Calculated properties

crystal  space group  method  DOS(EF) [per eV per atom]
In5Rh6Ta  Cmmm  r²SCAN  0.35
GaPtCe2  Amm2  r²SCAN  1.14
Au6AgZr  C2/m  r²SCAN  0.38
AgRu4Zr5  P4/mmm  r²SCAN  0.42